Calculated properties

HSE06 with spin–orbit coupling predicts that p-type carriers in NZP-type BaTi₄P₆O₂₄ (remark: The holes are so heavy that they may hop rather than move in bands, which the calculation assumes) has a Seebeck coefficient at 300 K and a carrier concentration of 1e+18 cm⁻³ of 773 uV/K, a Seebeck coefficient at 300 K and a carrier concentration of 1e+19 cm⁻³ of 575 uV/K, a Seebeck coefficient at 300 K and a carrier concentration of 1e+20 cm⁻³ of 376 uV/K and a Seebeck coefficient at 300 K and a carrier concentration of 1e+21 cm⁻³ of 176 uV/K.
r2SCAN with spin–orbit coupling predicts that electrons in Nd2O2Te [I4/mmm] has a Seebeck coefficient at 300 K and a carrier concentration of 1e+18 cm⁻³ of -722 uV/K, a Seebeck coefficient at 300 K and a carrier concentration of 1e+19 cm⁻³ of -524 uV/K, a Seebeck coefficient at 300 K and a carrier concentration of 1e+20 cm⁻³ of -325 uV/K and a Seebeck coefficient at 300 K and a carrier concentration of 1e+21 cm⁻³ of -120 uV/K.